Crystal & Symmetry & System & Method & Surface IP [eV] \\
\hline
(01$\bar{1}$2)-oriented Ba$_4$O$_{12}$Ru$_3$Ti surface & R$\bar{3}$m, rhombohedral & outermost layer BaO, subsurface BaO, from the bulk band edges & DFT (r2SCAN) & 2.3 \\
(10$\bar{1}$1)-oriented SSe$_2$Sr$_3$ surface & P$\bar{3}$m1, trigonal & outermost layer half a layer of S, subsurface Sr, from the bulk band edges & hybrid DFT (HSE06) & 5.4 \\